First-principles data

## Li₂Mg₂MnFe(PO₄)₄ (No. 1)
HSE06 results
calculated E_g (direct): 3.37 eV

## yttrium nickel carbide YNiC₂ (No. 38)
optB86b-vdW results
formation enthalpy: -0.43 eV/atom

## barium copper vanadium oxide BaCuV₂O₇ (No. 62)
r²SCAN and HSE06 results
band center of the strongest IR absorption: 746 cm-1
integrated molar absorption coefficient of the strongest IR band: 2943 km/mol
sum of infrared (IR) band intensities: 8453 km/mol
max. polar LO freq.: 1059 cm-1

## CrPd3Pt12 (P4/mmm)
r2SCAN results
nearest-neighbour Cr–Pt distance: 2.73 angstrom
Pt–Pt nearest-neighbor distance: 2.73 angstrom
nearest-neighbour Pd–Pt distance: 2.77 angstrom

## Rb₂KAt₃ (No. 164)
HSE06 results
calculated electronic band gap: 3.94 eV

## yttrium ruthenium oxide Y₃RuO₇ (No. 38), 300 K
r2SCAN results
lattice thermal conductivity: 2.3 W/(m·K)
phonon thermal conductivity of the isotopically pure crystal: 2.3 W/(m·K)
lattice thermal conductivity including grain-boundary scattering (100 nm grains): 1.9 W/(m·K)
thermal diffusivity due to phonons: 0.91 mm²/s
constant-volume heat capacity: 2.56 MJ/(m³ K)
heat-capacity-weighted relative anharmonic linewidth (% of phonon frequency): 5.6

## magnesium manganese bromide Mg₂MnBr₆ (No. 162)
r²SCAN+U+rVV10 results
E_exfol: 12.0 meV/Å^2
E_exf: 51 meV atom⁻¹
ionization potential (IP) of the isolated layer: 7.15 eV
monolayer electron affinity: 2.83 eV

## Ru4Ni2Pd3 (Immm)
r2SCAN results
atomic volume: 13.3 Å³/atom

## Ba3In4Sn2 (C2/m)
r2SCAN results
elastic constant C46: -3.3 GPa

## CsTl₂SbCl₆ (No. 146), Mössbauer signal from 121Sb nuclei
r²SCAN+rVV10 results
Sb IS vs. InSb: -9.76 mm/s
signed quadrupole coupling constant (QCC) of Sb: 2.48 mm/s
zz component of the Sb electric-field-gradient tensor in its principal axis system: -5.66 ×10²¹ V/m²
EFG asymmetry parameter η at the Sb site: 0.00

## V₂Ni₃ intermetallic (No. 139)
MS0 results
N(E) within ~0.2 eV of E_F: 0.934 states/eV per atom

## hexagonal Mg(0001)/chalcopyrite CuAlTe₂(110)
r²SCAN+rVV10 results
d_min (film–substrate): 2.60 angstrom
interface dipole potential: -0.50 eV

## tantalum molybdenum nitride Ta₃MoN₄ (No. 10), (110) facet, film 12.5 angstroms in thickness
HSE06 results
remark: doubtful: it includes the strain energy of another functional's geometry
surface energy σ: 2.42 J/m^2

## barium cobalt chromium oxide BaCoCr₂O₈ (No. 12)
r²SCAN+U results
energy above hull (E_hull): 13 meV atom⁻¹
mass per unit volume: 3.86 g/cm³

## BaNiIrGa intermetallic (No. 160)
r2SCAN results
unscreened Drude plasma frequency ħω_p: 2.49 eV
minimum unscreened plasma energy over polarizations: 1.09 eV
lowest plasmon frequency: 10.74 eV
plasmonic quality factor −ε_1/ε_2 at 633 nm: 0.21
opaque-surface solar absorptance α_sol: 44 %
T_lum (film thickness 10 nm): 34 %

## Rb₂TeF₈ (No. 44)
r²SCAN+SOC results
spin splitting ΔE_VB: 0.00 meV
CB spin splitting: 0.00 meV

## Na2Ta4O11 (R-3c), Ta on Na's site
r²SCAN with HSE06 band edges results
remark: further charges may be stable
(4+/3+) defect level above the top of the valence band: 4.01 eV
(4+/3+) defect level below the bottom of the conduction band: 1.00 eV
(3+/2+) defect level above the top of the valence band: 4.62 eV
(3+/2+) defect level below the bottom of the conduction band: 0.39 eV

## YNiAl2 (Cmcm), spin-orbit: if heavy
r2SCAN results
r2SCAN resistivity of a square wire of width 8 nm at 300 K, including any spin-orbit correction: 21.2 μΩ cm

## strontium tin nitride Sr₄SnN₄ (No. 2)
r²SCAN+SOC results
spin splitting ΔE_VB: 0.00 meV
spin-splitting parameter α of the valence band: 0.00 eV Å
CB spin splitting: 0.00 meV
conduction band spin splitting parameter α_c: 0.00 eV Å

## C₁₇H₁₄BrNO₄ (No. 2)
r²SCAN+rVV10 results
carbon 2p occupation number per atom: 2.7
mean energy of the filled carbon 2p states measured from the valence band edge: -5.34 eV
hydrogen 1s occupation number per atom: 0.6
mean energy of the filled hydrogen 1s states measured from the valence band edge: -6.17 eV
oxygen 2p occupation number per atom: 4.4
mean energy of the filled oxygen 2p states measured from the valence band edge: -4.68 eV

## In0.1875Al0.625Ga0.1875As/InP on InP(001)
HSE06+SOC results
CBO (second layer − the first layer): -0.415 eV
VBO (first layer − the second layer): 0.213 eV
calculated energy gap of the first layer: 1.586 eV
calculated energy gap of the second layer: 1.384 eV

## La6PSe2S3 (C2/m)
r²SCAN+rVV10 results
La 5d contribution to N(E_F) in states per eV per La atom: 0.71
La 4f contribution to N(E_F) in states per eV per La atom: 0.16
P 3p contribution to N(E_F) in states per eV per P atom: 0.098
Se 4p contribution to N(E_F) in states per eV per Se atom: 0.064
S 3p contribution to N(E_F) in states per eV per S atom: 0.053

## manganese indium chromium oxide MnIn₂CrO₆ (No. 1)
r²SCAN+U results
bulk modulus: 179 GPa

## NiMoO(PO4)2 (Pnma)
r²SCAN+U results
zz component of the Ni electric-field-gradient tensor in its principal axis system: 10.3 ×10²¹ V/m²
EFG asymmetry parameter η at the Ni site: 0.79
magnitude of C_Q(Ni): 40.5 MHz
max. NQR freq. (Ni): 22.3 MHz
zz component of the Mo electric-field-gradient tensor in its principal axis system: -14.3 ×10²¹ V/m²
EFG asymmetry parameter η at the Mo site: 0.26